potassium metaniobate in Amm2, No. 38 was studied in r²SCAN, where its maximum distance from K to its first-shell neighbors equals 2.999 angstrom.

K2PdHg2Cl8 in C2/m (+3% biaxial strain in the (100) plane) was studied in HSE, where its maximum distance from K to its first-shell neighbors equals 4.186 angstrom and its out-of-plane strain ε⊥ for the (100) orientation equals -0.629 %.